Q: What does r²SCAN give for monoclinic In3Zr6CAs2 (space group Cm)?
A: The volume of the conventional unit cell (24 atoms) is 511.7 Å³.

Task: estimate the PBEsol result for hexagonal AgCaAs (space group P6_3/mmc).
Answer: volume of the conventional unit cell 130.1 Å³, number of formula units Z 2 and volume per atom 21.69 Å³

Task: estimate the LDA result for rhombohedral Sn5GeN8 (space group R-3m).
Answer: volume of the conventional unit cell (hexagonal axes) 535.8 Å³ and number of formula units Z 3

Q: What does r²SCAN give for monoclinic TlVSe2O8 (space group C2/m)?
A: The volume of the conventional unit cell is 375.6 Å³ and the number of atoms in the cell is 24.